Calculated properties

When Ru4Al3Si in Im-3m, #229 is calculated with WC (remark: doubtful: it includes the strain energy of another functional's geometry), the E_mix (ref. RuAl and RuSi, both Pm-3m) is -39.29 meV atom⁻¹.